{"formula": "Hg2Cd2ZnTe5", "sg": "I-4m2", "case": "(1110) surface, ending in Hg2Cd2ZnTe5 over Hg2Cd2ZnTe5, from the bulk band edges", "xc": "HSE06", "surface electron affinity [eV]": 4.54}
{"formula": "PbAt2", "case": "2D sheet", "xc": "PBEsol", "electron affinity [eV]": 3.92}
{"formula": "TaMoReS6", "case": "neutral vacant S site (next to 1 Re and 2 Ta) in a sheet, 27-atom supercell", "xc": "PBEsol", "electron affinity [eV]": 4.61}
{"formula": "Zr2Ni2GaBi", "sg": "I-42d", "case": "(112)-oriented surface, outermost layer GaBi, subsurface 2 Ni, from the bulk band edges", "xc": "r²SCAN", "surface electron affinity [eV]": 4.42}
{"formula": "YFBr2", "case": "neutral vacant Y site in a sheet, 36-atom supercell", "xc": "PBEsol", "electron affinity [eV]": 6.49}
{"formula": "K3Co2F7", "sg": "C2", "case": "(311)-oriented surface, outermost layer KF, subsurface Co and 2 F, from the bulk band edges", "xc": "r2SCAN+U", "surface electron affinity [eV]": 1.93}
{"formula": "C12H8Hg2I4N6", "sg": "P-1", "case": "(11-1)-oriented surface, outermost layer I (out of HgNI), subsurface Hg (out of HgNI), I, H (out of CH3), CH2 (out of CH3) and 2 C, from the bulk band edges", "xc": "r2SCAN+rVV10", "surface electron affinity [eV]": 4.85}
{"formula": "monoclinic Sr2CoWO6", "case": "(10-1)-oriented surface, outermost layer O, subsurface O and O, from the bulk band edges", "xc": "HSE06", "surface electron affinity [eV]": 3.03}
{"formula": "monoclinic Gd2O3", "case": "(20-1)-oriented surface, outermost layer O, subsurface O and 2 Gd, from the bulk band edges", "lab value": "Gd2O3 (Ia-3): surface electron affinity = 2.5 eV", "xc": "r²SCAN", "surface electron affinity [eV]": 2.18}
{"formula": "GaMo4Se8", "sg": "F-43m", "case": "(311)-oriented surface, outermost layer Mo (out of GaMo), subsurface 2 Se and Mo, from the bulk band edges", "xc": "r²SCAN", "surface electron affinity [eV]": 3.90}
{"formula": "KCeSiS4", "sg": "P21/m", "case": "(011)-oriented surface, outermost layer KS, subsurface S, from the bulk band edges", "xc": "r2SCAN+rVV10", "surface electron affinity [eV]": 3.22}
{"formula": "SnMoS4", "case": "2D sheet, both in-plane lattice constants changed by +0.8%", "xc": "optPBE-vdW", "electron affinity [eV]": 6.00}
{"formula": "MgPdO3", "sg": "R3c", "case": "(11-20)-oriented surface, outermost layer O, subsurface 2 O, from the bulk band edges", "xc": "r²SCAN", "surface electron affinity [eV]": 6.24}
{"formula": "Si3C2Ge", "sg": "Pmn21", "case": "(100)-oriented surface, 9.3-Å-thick slab", "xc": "LDA", "surface electron affinity [eV]": 4.82}
{"formula": "PbSb2Te4", "sg": "R-3m", "case": "(10-14)-oriented surface, outermost layer a half layer of Pb, subsurface Te, from the bulk band edges", "xc": "HSE06", "surface electron affinity [eV]": 3.97}
{"formula": "olivine-type Mg2SiSe4", "case": "(011)-oriented surface, outermost layer a half layer of MgSe2, subsurface Mg, from the bulk band edges", "xc": "r²SCAN", "surface electron affinity [eV]": 3.66}
{"formula": "SnZnTe2", "case": "neutral vacant Te site (next to 3 Zn) in a sheet, 36-atom supercell", "xc": "r²SCAN", "remark": "doubtful", "electron affinity [eV]": 4.51}
{"formula": "In3AlSb4", "sg": "P-43m", "case": "(210)-oriented surface, outermost layer Sb, subsurface 2 In, from the bulk band edges", "xc": "HSE06", "surface electron affinity [eV]": 3.69}
{"formula": "SnBiSbTe4", "case": "2D sheet", "xc": "r²SCAN", "electron affinity [eV]": 4.25}
{"formula": "Ba3Zn5In2O11", "sg": "F-43m", "case": "(110)-oriented surface, outermost layer ZnO2 (out of Zn3InO6), subsurface 2 Ba, O, Zn2InO4 (out of Zn3InO6) and Ba2Zn4In2O8, from the bulk band edges", "xc": "r²SCAN", "surface electron affinity [eV]": 3.06}
{"formula": "PbSb2O6-type SrSb2O6", "sg": "P-31m", "case": "(0001)-oriented surface, outermost layer a half layer of Sr, subsurface 3 O, from the bulk band edges", "xc": "HSE06", "surface electron affinity [eV]": 1.22}
{"formula": "Sr4Nb2O9", "sg": "P63/m", "case": "(0001)-oriented surface, outermost layer a half layer of Sr, subsurface 3 O, from the bulk band edges", "xc": "HSE06", "surface electron affinity [eV]": -0.79}
{"formula": "Si2BP", "sg": "I-42d", "case": "(001)-oriented surface, outermost layer a half layer of BP, subsurface 2 Si, from the bulk band edges", "xc": "HSE06", "surface electron affinity [eV]": 4.55}
{"formula": "La2MgIrO6", "sg": "P21/c", "case": "(010) surface, ending in 2 O over La, from the bulk band edges", "xc": "r²SCAN", "surface electron affinity [eV]": 4.20}